formula & space group & method & HSE06 birefringence & n (HSE06) \\
\hline
SrTi(BO3)2 & R-3 & HSE06, on the structure from r2SCAN, of the electrons alone, at long wavelengths & 0.196 & 1.864 \\